{"formula": "Cs3Se8Zr4", "sg": "R3m, no. 160", "xc": "r2SCAN+rVV10", "unit cell volume (hexagonal axes, 45 atoms) [Å³]": 1319}
{"formula": "Al2CTh3", "sg": "I4/mmm, no. 139", "xc": "DFT-r2SCAN", "unit cell volume (12 atoms) [Å³]": 298.8, "volume per atom [Å³]": 24.90}
{"formula": "Ga4PSb3", "sg": "P-43m, no. 215", "xc": "DFT (LDA)", "unit cell volume [Å³]": 204.7, "number of formula units Z": 1, "volume per atom [Å³]": 25.58}
{"formula": "Hg2PbS3", "sg": "Cc, no. 9", "xc": "PBE0", "remark": "doubtful: it relaxed to a cell whose proportions differ from the given one's by over 8%", "unit cell volume (Z = 4) [Å³]": 679.3, "volume per atom [Å³]": 28.31}